orthorhombic potassium barium bromide K2Ba3Br8 (space group Cmmm) by r²SCAN with spin–orbit coupling -> valence-band spin splitting 0.00 meV, k-linear spin-splitting coefficient of the valence band 0.00 eV Å, spin-splitting energy ΔE (CB) 0.00 meV, k-linear conduction-band spin-splitting coefficient 0.00 eV Å
monoclinic calcium tungsten oxide Ca2WO5 (space group P21/c) by r²SCAN with spin–orbit coupling -> valence-band spin splitting 0.00 meV, k-linear spin-splitting coefficient of the valence band 0.00 eV Å, spin-splitting energy ΔE (CB) 0.00 meV, k-linear conduction-band spin-splitting coefficient 0.00 eV Å
monoclinic BrI2Ir (space group C2/m) by r²SCAN with spin–orbit coupling -> valence-band spin splitting 0.00 meV, k-linear spin-splitting coefficient of the valence band 0.00 eV Å, spin-splitting energy ΔE (CB) 0.00 meV, k-linear conduction-band spin-splitting coefficient 0.00 eV Å
monoclinic PRbS4Sr (space group P21/m) by r²SCAN with spin–orbit coupling -> valence-band spin splitting 0.00 meV, k-linear spin-splitting coefficient of the valence band 0.00 eV Å, spin-splitting energy ΔE (CB) 0.00 meV, k-linear conduction-band spin-splitting coefficient 0.00 eV Å
orthorhombic francium copper zirconium sulfide FrCuZrS3 (space group Cmcm) by r²SCAN with spin–orbit coupling -> valence-band spin splitting 0.00 meV, k-linear spin-splitting coefficient of the valence band 0.00 eV Å, spin-splitting energy ΔE (CB) 0.00 meV, k-linear conduction-band spin-splitting coefficient 0.00 eV Å
monoclinic Br2I4Rb2Te (space group C2/m) by r²SCAN with spin–orbit coupling -> valence-band spin splitting 0.00 meV, k-linear spin-splitting coefficient of the valence band 0.00 eV Å, spin-splitting energy ΔE (CB) 0.00 meV, k-linear conduction-band spin-splitting coefficient 0.00 eV Å
orthorhombic ORaSZn (space group Cmcm) by r²SCAN with spin–orbit coupling -> valence-band spin splitting 0.00 meV, k-linear spin-splitting coefficient of the valence band 0.00 eV Å, spin-splitting energy ΔE (CB) 0.00 meV, k-linear conduction-band spin-splitting coefficient 0.00 eV Å
monoclinic At2Cl (space group C2) by r²SCAN with spin–orbit coupling -> valence-band spin splitting 88 meV, spin-splitting energy ΔE (CB) 210 meV